Simulation summary

## Sn2PoSe6 in C2/m
r2SCAN+rVV10 shifted to the HSE06 gap results
refractive index at 589 nm (at 25° from c): 3.95
refractive index at 589 nm (at 38° from a): 4.52
refractive index at 589 nm (along b): 4.75

## Fm-3m Li2Te(111) on P21/m PbTi3O7(001)
r2SCAN+rVV10 with HSE06 band edges results
valence offset (film less substrate): 1.97 eV
conduction offset (film less substrate): 1.60 eV

## PbSe2 in P-3m1
r2SCAN+rVV10 results
density: 7.79 g/cm³
energy above competing phases: 282 meV/atom
cohesive energy: 3.00 eV/atom
states at Fermi level: 0.60 per eV per atom

## CaCu2GeS4 in I222
PET-OMat-S (machine-learned potential) results
volume: 20.8 Å³ per atom